Computed values

Calculations on MgCd3O4 in P-43m with DFT-PBEsol yield a volume of the conventional unit cell of 120.6 Å³ and a number of formula units Z of 1.
With DFT-PBEsol, we obtain for IrCo6 in C2/m a volume of the unit cell of 153.9 Å³ and a number of formula units Z of 2.